1. Sr2GaTaO6 (space group Fm-3m): DFT-r2SCAN ε∞ (r2SCAN) 4.16
2. BN (space group F-43m), at 12 GPa: PET-MAD-S 1.6 (machine-learned potential) mean phonon thermal conductivity κph at a temperature of 300 K 996.2 W/m·K, directionally averaged lattice thermal conductivity at 300 K without isotope scattering 1929 W/m·K [experimental value: BN (cubic, F-43m) at ambient pressure: thermal conductivity 760 W/(m K) (300 K)]
3. SrSnS2 (space group P41212): r²SCAN+rVV10 crystallographic density Dx 4.29 g/cm³, decomposition energy (negative if stable) 59 meV per atom, E_coh 4.34 eV atom⁻¹
4. Nowotny–Juza LiCdN: DFT (LDA) mean atomic volume 11.9 Å^3/atom
5. CsNaHfSe3 (space group Cmcm): r²SCAN+rVV10 formation energy from the elements -1.53 eV atom⁻¹
6. Fe3Ag (space group Pm-3m): AM05 total magnetic moment per atom 1.92 μB/atom
7. BaPdAs (space group P213): DFT-PBEsol crystallographic density Dx 7.01 g/cm³, density of states at the Fermi level 0.30 per eV per atom
8. Rb2CuVS4 (space group Fddd): r²SCAN+rVV10 with independent particles and HSE06's gap, where absorption reaches 1 per μm (remark: by direct transitions alone, 0.33 eV above the indirect gap) photon energy at which the absorption coefficient reaches 1 μm⁻¹ 2.25 eV
9. Be (space group P63/mmc), under 2.5 GPa: DFT-PBE density of states within about 0.2 eV of the Fermi energy 0.049 states/eV per atom
10. K3Ta3V2O14 (space group P31m): r²SCAN, static, by perturbation theory static Kurtz–Perry coefficient dKP 9.26 pm/V, static-limit second-order nonlinear coefficient d for identical polarisations at the optimum orientation 12.09 pm/V
11. Cs2TiCl6 (space group Fm-3m): DFT-r2SCAN crystallographic density Dx 3.16 g/cm³, decomposition energy (negative if stable) -137 meV per atom, E_coh 3.70 eV atom⁻¹ [experimental value: density 3.28 g/cm³ (298 K)]
12. Sm5MgBi3 (space group P63/mcm): DFT-PBEsol f → unoccupied band transition energy within Hubbard-I 5.4 eV